Computed values

formula  space group  functional  remark  result
CaPb2Te3  Immm  PET-MAD-S 1.6 (machine-learned potential)  -  conventional cell volume 410.6 Å³; number of atoms in the cell 12; volume per atom 34.22 Å³
Rb3TcH6  Fm-3m  BLYP  -  cell volume (40 atoms) 761.3 Å³
Ba2FeReO6  I4/mmm  PBE+U  -  volume of the conventional unit cell 276.4 Å³; number of formula units Z 2; volume per atom 13.82 Å³
Zr3Pd2Si3  Cmcm  GGA-PBEsol  -  cell volume V (32 atoms) 529.4 Å³; volume per atom 16.54 Å³
YNi2B2  I4/mmm  GGA-PBE  -  unit cell volume (Z = 2) 114.2 Å³
CaCr2Al10  P4/nmm  r²SCAN  -  unit cell volume (52 atoms) 864.2 Å³; volume per atom 16.62 Å³
BiTl2FeO6  R3  r2SCANh  not the ground state  cell volume V (hexagonal axes) 406.9 Å³; number of formula units Z 3; volume per atom 13.56 Å³
Ta2WSi6  C222  r²SCAN  -  unit-cell volume (18 atoms) 252.8 Å³
Sc5SiTe4  I4/m  GGA-PBEsol  -  unit cell volume 471.4 Å³; number of atoms in the cell 20
WMo2  Fmmm  GGA-PBE  -  unit cell volume 191.3 Å³; number of formula units Z 4
Ta2NbCN2  Amm2  MACE-MPA-0 (machine-learned potential)  -  conventional cell volume 138.8 Å³; number of atoms in the cell 12
MnAs  Pnma  GGA-PBEsol  -  unit cell volume (8 atoms) 109.0 Å³
SrYSn6  P4/mmm  GGA-PBE  -  conventional cell volume 220.4 Å³; number of atoms in the cell 8
V3Cr3Ge2  R32  MACE-MPA-0 (machine-learned potential)  -  conventional cell volume (hexagonal axes, 24 atoms) 303.7 Å³
Ti3MoWAl  I4/mmm  HSE  -  unit cell volume 383.8 Å³; number of formula units Z 4
Ti2AuAg  I4/mmm  GGA-PBEsol  -  cell volume V (Z = 2) 130.1 Å³; volume per atom 16.27 Å³
SiGeO4  C222_1  GGA-PBEsol  -  unit cell volume 351.4 Å³; number of formula units Z 4; volume per atom 14.64 Å³
V2WN3  P-62c  PET-OMAD-S (machine-learned potential)  -  volume of the conventional unit cell 107.5 Å³; number of atoms in the cell 12
rock salt SnS  Fm-3m  GGA-PBEsol  -  unit cell volume 189.6 Å³; number of formula units Z 4
Ta3VCo2  Fmm2  r²SCAN  -  unit cell volume 351.1 Å³; number of atoms in the cell 24
AlAs  Cmc2_1  DFT-LDA  doubtful  unit cell volume 179.0 Å³; number of atoms in the cell 8; volume per atom 22.38 Å³
MoRu9  P-6m2  PET-MAD-S 1.6 (machine-learned potential)  -  unit cell volume 137.2 Å³; number of formula units Z 1
Ca2C3  Fdd2  r²SCAN  -  cell volume V 643.6 Å³; number of formula units Z 8
ZrO2  Pca21  PET-OMat-S (machine-learned potential)  -  volume of the conventional unit cell 139.1 Å³; number of atoms in the cell 12
RaMnOsO6  C2  r2SCAN+U  -  unit-cell volume (18 atoms) 269.1 Å³; volume per atom 14.95 Å³
MgHg2ZnS4  I-42m  r2SCAN+rVV10  -  unit cell volume 369.4 Å³; number of formula units Z 2
Nb  -  GGA-PBE  -  unit cell volume (2 atoms) 36.44 Å³
BeAlGe2AsTe  P3m1  r2SCAN+rVV10  -  cell volume V 136.4 Å³; number of formula units Z 1
Cs2KOBr  P4/mmm  vdW-DF3-opt1  -  cell volume (Z = 1) 167.5 Å³
SbTe5  C2  r2SCAN+D4  -  volume of the unit cell (24 atoms) 842.2 Å³; volume per atom 35.09 Å³
Hf3Ti2NbCoSb2  Amm2  MACE-MPA-0 (machine-learned potential)  -  unit cell volume 344.9 Å³; number of formula units Z 2
BaCaTi2O6  P4mm  r²SCAN  -  unit cell volume 121.9 Å³; number of formula units Z 1